Computed values

1. KBO₂ in R3̄c, No. 167, 300 K: DFT-r2SCAN 50% thermal conductivity accumulation frequency 55 cm^-1, 90% thermal conductivity accumulation frequency 144 cm^-1
2. Fe2P2O7 in P21/c, neutral O vacancy (site 1 of 4), 44-atom cell, from the pure elements: DFT-r2SCAN formation energy 4.0 eV
3. delafossite CuCoO₂: DFT-HSE06 ε_∞ 7.01, refraction index 2.65, Δn 0.358, R (below E_g) 0.204, electronic polarizability volume 6.25 Å³ per formula unit
4. Hf₂Ti₃N₄ in P3̄m1, No. 164: DFT-HSE06 calculated electronic band gap 0.0 eV
5. Sn2Te3 in R-3m: r2SCAN+rVV10 elastic stiffness C11 60.8 GPa, elastic stiffness C12 28.7 GPa, elastic stiffness C13 24.9 GPa, elastic stiffness C33 36.4 GPa, elastic stiffness C44 4.0 GPa, elastic stiffness C14 -2.7 GPa
6. PuAs in Pm3̄m, No. 221: DFT-r2SCAN d_NN(Pu–As) 3.10 Å
7. BaOs₂P₂ in I4/mmm, No. 139: DFT-r2SCAN PDOS(E_F) of barium 5d orbitals per eV per atom of Ba 0.15, PDOS(E_F) of osmium 5d orbitals per eV per atom of Os 0.50, PDOS(E_F) of phosphorus 3p orbitals per eV per atom of P 0.17
8. MgGa2SiN4 in Pmn21, neutral N vacancy: DFT-r2SCAN net moment change per monovacancy (ΔM_vac) 1 Bohr magnetons
9. SrNpN₃ in C2/m, No. 12: r2SCAN shifted to the HSE06 gap+SOC n_∞ 3.51, ε_∞ 12.3, real part of the complex refractive index at 589 nm 3.39, long-wavelength Δn 0.934, birefringence Δn at 589 nm 0.552, direct-transition absorption onset at α = 1 × 10⁴ cm⁻¹ 1.03 eV
10. MgSe2O5 in Pbcn: DFT-r2SCAN effective electron mass in the c direction 0.91 m0, electron effective mass along the b axis 1.2 m0, electron mass parallel to the a-axis 2.5 m0
11. half-Heusler HoAuSn: r2SCAN+SOC (remark: The undoped crystal's own electrons and holes change the coefficient by 10 μV/K or more up to 10²⁰ per cm³ at 300 K, up to 10²⁰ at 600 K and up to 10²⁰ at 900 K, and the second set's often at heavier doping and lower temperature too. Those values, of which some even have their sign reversed, hang on the overlap, and on giving electrons and holes the same relaxation time. r2SCAN can close a real gap. In the DFT code and without spin-orbit coupling, HSE06 gives these bands a gap of 0.21 eV) intrinsic charge-carrier density (n_i, 300 K) 3.4e+19 cm^-3, intrinsic charge-carrier density (n_i, 600 K) 6.8e+19 cm^-3, intrinsic charge-carrier density (n_i, 900 K) 1.1e+20 cm^-3
12. Cr2IrB2 in Immm: DFT-r2SCAN magnetization M 0.0 μ_B/atom